Computed values

r2SCAN+rVV10 gives C16H12N2O5Zn in P21 a volume of the unit cell of 699.8 Å³ and a number of formula units Z of 2.
optB88-vdW predicts that Sc2SiSe in R-3m has a volume of the unit cell (hexagonal axes, 12 atoms) of 247.0 Å³.
MACE-MPA-0 (machine-learned potential) predicts that PdCoFe in P3m1 has a volume of the unit cell of 39.26 Å³ and a number of atoms in the cell of 3.
PET-OMat-S (machine-learned potential) gives Rh8Fe2ZrHfMg4 in I4/mmm a volume of the unit cell of 486.6 Å³ and a number of formula units Z of 2.
TM gives K2CdO2 in I4/mmm a volume of the unit cell of 209.9 Å³, a number of formula units Z of 2 and a volume per atom of 20.99 Å³.
r2SCAN+rVV10 gives Sc3Pt5Bi4 in P-43m a volume of the unit cell of 267.6 Å³, a number of formula units Z of 1 and a volume per atom of 22.30 Å³.
LDA predicts that Ta6SeS in Pm-3 has a volume of the unit cell of 128.4 Å³ and a number of formula units Z of 1.
mBEEF predicts that Co3MoSi5 in P3m1 has a volume of the unit cell (Z = 1) of 115.7 Å³.